Calculations on TiNbAlC (P3̄m1, no. 164) with r2SCAN yield a cell volume V (Z = 2) of 113.8 Å³ and a volume per atom of 14.22 Å³. With r2SCAN, we obtain for Cr3Si-type Nb₃Al a volume of the conventional unit cell of 139.1 Å³ and a number of atoms in the cell of 8. Calculations on CsSnF₃ (R3m, no. 160) with LDA yield a cell volume (hexagonal axes, 15 atoms) of 302.4 Å³ and a volume per atom of 20.16 Å³. With r2SCAN, we obtain for SrMgGe₂O₆ (C2/c, no. 15) a volume of the conventional unit cell (Z = 4) of 500.8 Å³ and a volume per atom of 12.52 Å³. With rigid-ion Morse (force field), we obtain for Sn3SiO8 (C2/m) a unit cell volume (24 atoms) of 263.8 Å³ and a volume per atom of 10.99 Å³. Calculations on La₃Rh₉Sn₃Si₂ (P6̄2m, no. 189) with r2SCAN yield a unit-cell volume (Z = 1) of 303.3 Å³ and a volume per atom of 17.84 Å³. Calculations on ZnSc₂O₄ spinel with PBEsol yield a cell volume of 661.0 Å³ and a number of atoms in the cell of 56. With HSE06+D3, we obtain for Bi₂Se₂S (Pnma, no. 62) a conventional cell volume of 508.0 Å³ and a number of formula units Z of 4. With r2SCAN, we obtain for Al₄BiSb₃ (I4̄2m, no. 121) a unit cell volume of 481.9 Å³ and a number of atoms in the cell of 16. Calculations on NiAs-type PdTe with rMS-RPBEl yield a volume of the unit cell of 85.02 Å³ and a number of formula units Z of 2. With PBEsol, we obtain for AgMnAuAsTe₄ (I4̄, no. 82) a cell volume V (16 atoms) of 484.1 Å³. With PBEsol, we obtain for Ta₂WNb₂C₅ (P3m1, no. 156) a cell volume V (Z = 1) of 110.9 Å³. With PET-OMat-S (machine-learned potential), we obtain for InGa₄AlN₆ (Cm, no. 8) a unit-cell volume of 293.4 Å³ and a number of atoms in the cell of 24. Calculations on ScSeCl (Pmmn) with PET-MAD-S 1.6+D3(BJ) (machine-learned potential) yield a cell volume (6 atoms) of 148.5 Å³. Calculations on YbNiIn4 (Cmcm) with r2SCAN yield a unit cell volume (Z = 4) of 525.6 Å³. With r²SCAN+D3(BJ), we obtain for W₅S₆Se₄ (Cm, no. 8) a cell volume of 570.5 Å³ and a number of formula units Z of 2. Calculations on Ga4SbAs3 (Amm2) with r2SCAN yield a unit cell volume of 409.3 Å³ and a number of atoms in the cell of 16. Calculations on Hg4LaCd (P4/mmm) with PBEsol yield a unit cell volume (Z = 1) of 143.3 Å³. With SevenNet-l3i5 (machine-learned potential), we obtain for Au₂Mg₃ (R3̄m, no. 166) a unit cell volume (hexagonal axes, 15 atoms) of 303.0 Å³ and a volume per atom of 20.20 Å³. With HSE06, we obtain for ordered Mg₁.₅Zn₀.₅ScAu (P4̄m2, no. 115) a unit cell volume (8 atoms) of 150.0 Å³. Calculations on Cd₂SeTe (R3̄m, no. 166) with PET-OMat-S (machine-learned potential) yield a volume of the conventional unit cell (hexagonal axes) of 629.1 Å³, a number of formula units Z of 6 and a volume per atom of 26.21 Å³. With r2SCAN, we obtain for Ag₃SbSe₃ (R3c, no. 161) a conventional cell volume (hexagonal axes) of 1054 Å³ and a number of atoms in the cell of 42. With PBEsol, we obtain for Ti₂IrNi₃ (R3̄m, no. 166) a unit cell volume (hexagonal axes, Z = 3) of 232.2 Å³ and a volume per atom of 12.90 Å³. Calculations on Ga2Al2As3Sb (R3m) with GFN1-xTB (tight binding) yield a cell volume (hexagonal axes) of 573.5 Å³, a number of formula units Z of 3 and a volume per atom of 23.90 Å³.